First-principles data

PBEsol+DMFT predicts that cubic Ti₆Ga₂C (Fm3̄m) has a largest local d moment surviving at long times in the paramagnet of 0.254 μB, a largest equal-time local magnetic moment of any d shell of 1.631 μB and a quasiparticle mass enhancement of 1.232.
PBEsol+DMFT gives the (100) surface plane of tetragonal Sr₂Ag₂NiO₂Se₂ (I4/mmm) (4.0 Å thick film) a largest local d moment surviving at long times in the paramagnet of 0.976 μB and a largest equal-time local magnetic moment of any d shell of 1.065 μB.
PBEsol+DMFT gives orthorhombic FePtPd₃Ir₃ (Pmm2) a largest local d moment surviving at long times in the paramagnet of 2.565 μB and a largest equal-time local magnetic moment of any d shell of 2.811 μB.
PBEsol+DMFT gives tetragonal La₂Ru₂SnSi (P4mm) a largest local d moment surviving at long times in the paramagnet of 0.043 μB, a largest equal-time local magnetic moment of any d shell of 1.463 μB and a quasiparticle mass enhancement of 1.054.
PBEsol+DMFT predicts that tetragonal CoCuAuNi₂ (P4mm) (under biaxial strain of -1.6% in the (001) plane) has a largest local d moment surviving at long times in the paramagnet of 1.345 μB, a largest equal-time local magnetic moment of any d shell of 1.746 μB and a quasiparticle mass enhancement of 3.602.
PBEsol+DMFT predicts that SrCo5P2 (Immm) has a largest local d moment surviving at long times in the paramagnet of 0.422 μB, a largest equal-time local magnetic moment of any d shell of 1.437 μB and a quasiparticle mass enhancement of 1.647.
PBEsol+DMFT gives hexagonal Mn₄GaC₂As (P6̄m2) (pressure: 4.5 GPa) a largest local d moment surviving at long times in the paramagnet of 1.535 μB, a largest equal-time local magnetic moment of any d shell of 2.387 μB and a quasiparticle mass enhancement of 3.574.
PBEsol+DMFT gives monoclinic HfMoSn₂S₈ (C2/m) (under biaxial strain of +1.6% in the (001) plane) a largest local d moment surviving at long times in the paramagnet of 1.187 μB and a largest equal-time local magnetic moment of any d shell of 2.045 μB.
PBEsol+DMFT gives orthorhombic AgMnTiS₄ (Imma) (under biaxial strain of +1.5% in the (001) plane) a largest local d moment surviving at long times in the paramagnet of 3.827 μB and a largest equal-time local magnetic moment of any d shell of 3.964 μB.
PBEsol+DMFT gives Fe3Sn2 (R-3m) (+3% uniaxial strain along [0001], other dimensions held) a largest local d moment surviving at long times in the paramagnet of 1.587 μB, a largest equal-time local magnetic moment of any d shell of 2.218 μB and a quasiparticle mass enhancement of 3.910.
PBEsol+DMFT predicts that orthorhombic MnPt₄CoNi₃ (Imm2) (under biaxial strain of +2% in the (001) plane) has a largest local d moment surviving at long times in the paramagnet of 3.636 μB and a largest equal-time local magnetic moment of any d shell of 3.792 μB.
PBEsol+DMFT predicts that tetragonal TiCu₂Al (P4/mmm) has a largest local d moment surviving at long times in the paramagnet of 0.465 μB, a largest equal-time local magnetic moment of any d shell of 1.695 μB and a quasiparticle mass enhancement of 1.421.
PBEsol+DMFT gives Mg substituting for Mn in MnZnGa2 (P4/mmm) (1 in 8) a largest local d moment surviving at long times in the paramagnet of 2.864 μB and a largest equal-time local magnetic moment of any d shell of 3.149 μB.
PBEsol+DMFT predicts that a (001)-oriented film of ferrous fluoride (around 10 angstroms thick, outermost fluorine swapped out for hydrogen) has a largest local d moment surviving at long times in the paramagnet of 3.912 μB and a largest equal-time local magnetic moment of any d shell of 3.928 μB.
PBEsol+DMFT gives Ta2CrRu (Fm-3m) a largest local d moment surviving at long times in the paramagnet of 0.087 μB, a largest equal-time local magnetic moment of any d shell of 1.791 μB and a quasiparticle mass enhancement of 1.107.
PBEsol+DMFT predicts that trigonal VWCN (P3m1) (under uniaxial strain of +0.8% in the [112̄0] direction) has a largest local d moment surviving at long times in the paramagnet of 0.093 μB, a largest equal-time local magnetic moment of any d shell of 1.731 μB and a quasiparticle mass enhancement of 1.189.
PBEsol+DMFT gives tetragonal titanium digermanide (I4/mmm) a largest local d moment surviving at long times in the paramagnet of 0.206 μB, a largest equal-time local magnetic moment of any d shell of 1.648 μB and a quasiparticle mass enhancement of 1.156.
PBEsol+DMFT gives rhombohedral Co₄Ga₃Ge (R3) a largest local d moment surviving at long times in the paramagnet of 0.297 μB, a largest equal-time local magnetic moment of any d shell of 1.399 μB and a quasiparticle mass enhancement of 1.550.
PBEsol+DMFT gives hexagonal Pd₂S (P6₃/mmc) a largest local d moment surviving at long times in the paramagnet of 0.048 μB, a largest equal-time local magnetic moment of any d shell of 0.827 μB and a quasiparticle mass enhancement of 1.091.
PBEsol+DMFT gives a neutral vacancy on the Ge sublattice (VGe) in rhombohedral Nb₂Mn₃Ge (R3̄m) (24 atoms per supercell) a largest local d moment surviving at long times in the paramagnet of 1.857 μB and a largest equal-time local magnetic moment of any d shell of 2.673 μB.
PBEsol+DMFT predicts that orthorhombic FeCu₂ (Fmmm) (under biaxial strain of -0.75% in the (001) plane) (remark: not the ground state) has a largest local d moment surviving at long times in the paramagnet of 1.998 μB and a largest equal-time local magnetic moment of any d shell of 2.429 μB.
PBEsol+DMFT predicts that a neutral vacancy on the N sublattice (VN) in monoclinic Mn₆N (C2/m) (28 atoms per supercell) has a largest local d moment surviving at long times in the paramagnet of 0.648 μB and a largest equal-time local magnetic moment of any d shell of 2.222 μB.
PBEsol+DMFT gives the (100) surface plane of tetragonal Pt₄Ni₅ (I4/mmm) (7.8 Å thick film) a largest local d moment surviving at long times in the paramagnet of 0.746 μB and a largest equal-time local magnetic moment of any d shell of 1.059 μB.
PBEsol+DMFT predicts that a neutral C-on-Ga antisite (CGa) in tetragonal YFe₂Ga₂C (P4/mmm) (24 atoms per supercell) has a largest local d moment surviving at long times in the paramagnet of 0.678 μB and a largest equal-time local magnetic moment of any d shell of 1.836 μB.